## Eu(OH)I2 (space group P21/m)
DFT-r2SCAN results
mean atomic volume: 26.6 Å3/atom

## UWO6 (space group R-3)
HSE06+D3 results
mean atomic volume: 14.2 Å3/atom

## LiCd2AlS4 (space group I-4)
HSEsol results
mean atomic volume: 21.7 Å3/atom

## Mg2TeS (space group Pna21)
DFT-PBE results
mean atomic volume: 28.2 Å3/atom

## orthorhombic Na$_2$PtTe (space group Cmcm)
rev-vdW-DF2 results
mean atomic volume: 23.8 Å3/atom

## RbKTa2O6 (space group Cm)
PBE0 results
mean atomic volume: 12.9 Å3/atom

## half-Heusler ZrNiGe (space group F-43m)
DFT-PBE results
mean atomic volume: 17.0 Å3/atom

## tetragonal CsLa$_2$I$_5$ (space group P4/mbm)
r²SCAN+rVV10 results
mean atomic volume: 41.3 Å3/atom